First-principles data

Lu₂AgH₂ [I4/mmm]; r2SCAN+D3; total spin moment 0.00 μB/formula unit
Ba₃(BO₃)P [P6₃/mmc]; r2SCAN+rVV10; magnetic moment per formula unit 0.00 μB
BiTiF₆ [R-3]; r2SCAN (remark: another spin order may be lower); magnetic moment 1.00 μB per formula unit
K₂RuO₂F [P-3m1]; LDA+SOC; total magnetic moment 0.44 μB/formula unit
corundum V₂O₃; r2SCAN (remark: doubtful: the cells may be in different spin or electronic states, so their differences needn't come from the stated change; other calculations of this phase find no net moment); magnetic moment 2.58 μB/formula unit
rutile-type CrO₂; PBE (remark: not the ground state); net magnetic moment 0.00 μB per formula unit
EuYO₃ [P3m1]; r2SCAN (remark: the magnetic order is undecided); total magnetic moment per formula unit 6.0 μB
Li₃Y₂Zr₅N₉ [R3m]; PBEsol; magnetic moment 0.00 μB/formula unit
VMoP₂ [P-6m2]; r2SCAN; net magnetic moment 0.00 μB/formula unit
C22H32MnN12O10 [P-1]; r2SCAN+rVV10; total spin moment 5.00 μB per formula unit
PbBiPuO6 [P-31c]; r2SCAN+U; total spin moment per formula unit 0.00 μB
Ca2LuY2Co5C5 [P42/mmc]; r2SCAN; total spin moment 0.00 μB/formula unit
Rh₂ZnIn [Fm-3m]; r2SCAN; net moment per formula unit 0.00 μB
PbVCrO4 [Pnma]; PBE+U (remark: another spin order may be lower); magnetic moment 5.00 μB/formula unit
TaVTeSe₇ [P1]; TPSS (remark: another spin order may be lower); total magnetic moment 0.71 μB/formula unit
AgAu₃In [P2₁/m]; r2SCAN; magnetic moment 0.00 μB/formula unit